Calculated properties

We ran r2SCAN+rVV10 on orthorhombic Ba2AlBiSb (Pmmn) (remark: metallic, and in good metals electrons carry most of the heat) and found that its Pugh's ratio B/G is 2.01, its longitudinal wave speed cL is 3.00 km s⁻¹, its shear wave velocity is 1.64 km s⁻¹, its average acoustic velocity is 1.83 km s⁻¹, its Debye temperature is 162 K and its κL,min is 0.31 W m-1 K-1.
We ran r2SCAN on tetragonal Nb4ZnGa (P4/mcc) (remark: metallic, and in good metals electrons carry most of the heat) and found that its Pugh's ratio B/G is 1.65, its longitudinal wave speed cL is 6.18 km s⁻¹, its shear wave velocity is 3.57 km s⁻¹, its average acoustic velocity is 3.97 km s⁻¹, its Debye temperature is 460 K and its κL,min is 1.1 W m-1 K-1.
We ran r2SCAN on rhombohedral Pt2AgAu (R-3m) (remark: metallic, and in good metals electrons carry most of the heat) and found that its Pugh's ratio B/G is 3.67, its longitudinal wave speed cL is 3.86 km s⁻¹, its shear wave velocity is 1.73 km s⁻¹, its average acoustic velocity is 1.95 km s⁻¹, its Debye temperature is 229 K and its κL,min is 0.64 W m-1 K-1.
We ran r2SCAN on tetragonal CaYMn4Ge4 (P4/mmm) (remark: metallic, and in good metals electrons carry most of the heat) and found that its Pugh's ratio B/G is 1.49, its longitudinal wave speed cL is 4.95 km s⁻¹, its shear wave velocity is 2.95 km s⁻¹, its average acoustic velocity is 3.26 km s⁻¹, its Debye temperature is 367 K and its κL,min is 0.86 W m-1 K-1.